Ag2CoInPd (#156), +2.4% (0001) biaxial strain by r2SCAN meta-GGA -> lowest zone-centre optic mode frequency (negative when imaginary) 82.11 cm-1
ordered Cd0.5Zn0.5Te (#160), -2% (0001) biaxial strain by vdW-DF-cx+U -> E_strain 6.087 meV per atom, avg. in-plane stress (+ = tension) -1.607 GPa
AgPt3Ru2 (#123) by HSE06 hybrid DFT (remark: without LO-TO splitting) -> maximum zone-center phonon frequency (no LO-TO splitting) 227 cm-1
B2HfO5 (#141) by r2SCAN meta-GGA -> ρ 5.34 g/cm3, E_hull (compound itself excluded from the hull) 92 meV per atom, cohesive energy per atom 7.05 eV/atom